DFT (r2SCAN) predicts that MgCd$_2$TeO$_6$ [P2$_1$/c, monoclinic] has a mean net atomic charge of Mg from Bader analysis of 1.78 e, a mean net atomic charge of Cd from Bader analysis of 1.35 e, a mean net atomic charge of Te from Bader analysis of 3.43 e and a mean net atomic charge of O from Bader analysis of -1.32 e. r2SCAN+rVV10 gives BiScBr6 [C2] a mean net atomic charge of Bi from Bader analysis of 1.53 e, a mean net atomic charge of Sc from Bader analysis of 1.92 e and a mean net atomic charge of Br from Bader analysis of -0.57 e. r2SCAN+rVV10 predicts that La4B4Br5 [C2/m] has a mean net atomic charge of La from Bader analysis of 1.70 e, a mean net atomic charge of B from Bader analysis of -0.75 e and a mean net atomic charge of Br from Bader analysis of -0.76 e. DFT (r2SCAN) predicts that Mg$_3$TiAu$_4$ [Pmmm, orthorhombic] has a mean net atomic charge of Mg from Bader analysis of 1.61 e, a mean net atomic charge of Ti from Bader analysis of 1.43 e and a mean net atomic charge of Au from Bader analysis of -1.57 e. DFT (r2SCAN) gives Y$_6$InGa$_2$ [Immm, orthorhombic] a mean net atomic charge of Y from Bader analysis of 1.13 e, a mean net atomic charge of In from Bader analysis of -2.49 e and a mean net atomic charge of Ga from Bader analysis of -2.14 e. DFT (r2SCAN) gives YRh [Cmcm, orthorhombic] a mean net atomic charge of Y from Bader analysis of 1.60 e and a mean net atomic charge of Rh from Bader analysis of -1.60 e. DFT (r2SCAN) predicts that Bi$_2$O(SeO$_4$)$_2$ [P-1, triclinic] has a mean net atomic charge of Bi from Bader analysis of 2.11 e, a mean net atomic charge of Se from Bader analysis of 2.98 e and a mean net atomic charge of O from Bader analysis of -1.13 e. DFT (r2SCAN) gives GdRu4B4 [I41/acd] a mean net atomic charge of Gd from Bader analysis of 1.65 e, a mean net atomic charge of Ru from Bader analysis of -0.17 e and a mean net atomic charge of B from Bader analysis of -0.25 e. r2SCAN+U predicts that Magnéli phase V$_5$O$_9$ has a mean net atomic charge of V from Bader analysis of 2.11 e and a mean net atomic charge of O from Bader analysis of -1.17 e. r2SCAN+rVV10 gives α-CsPbI3 [Pm-3m] a mean net atomic charge of Cs from Bader analysis of 0.88 e, a mean net atomic charge of Pb from Bader analysis of 0.99 e and a mean net atomic charge of I from Bader analysis of -0.63 e. r2SCAN+rVV10 predicts that YAgP$_2$S$_6$ [P-31c, trigonal] has a mean net atomic charge of Ag from Bader analysis of 0.44 e, a mean net atomic charge of Y from Bader analysis of 2.03 e, a mean net atomic charge of P from Bader analysis of 1.34 e and a mean net atomic charge of S from Bader analysis of -0.86 e. DFT (r2SCAN) predicts that Ta2NbIr [P42/mmc] has a mean net atomic charge of Ta from Bader analysis of 0.75 e, a mean net atomic charge of Nb from Bader analysis of 0.81 e and a mean net atomic charge of Ir from Bader analysis of -2.31 e.